- GaZnNi (Imma): GGA-PBEsol lowest optical phonon at the zone centre (negative if imaginary) 49.56 cm⁻¹